Simulation summary

According to HSE, the $\mathrm{Mg_{In}}$–$\mathrm{Al_{In}}$ complex in bixbyite In$_{2}$O$_{3}$ [#206] (remark: the host may rearrange around Al_In–Mg_In(+1)) has a transition level above valence band (+1/0) of 0.46 eV and a transition level below conduction band (+1/0) of 2.14 eV.
At the HSE level, $\mathrm{Zr_{Sc}}$ in ScCuS$_{2}$ [#156] shows a transition level above valence band (+1/0) of 1.54 eV and a transition level below conduction band (+1/0) of 0.35 eV.